First-principles data

CuAlF5 in C2/c | harmonic phonons (r2SCAN+U, with PBEsol+U's Born charges) | lowest q = 0 optical phonon wavenumber at the r2SCAN+U level (negative for an unstable mode): 39 cm^-1 | highest Γ-point phonon frequency without LO-TO splitting (r2SCAN+U): 659 cm^-1 | r2SCAN+U frequency of the lowest cell-doubling zone-boundary phonon (imaginary modes listed as negative): 58 cm^-1 | largest imaginary phonon frequency (r2SCAN+U, reported as negative, 0 if none): 0 cm^-1 | highest r2SCAN+U phonon frequency: 790 cm^-1 | mean phonon wavenumber at the r²SCAN+U level: 335 cm^-1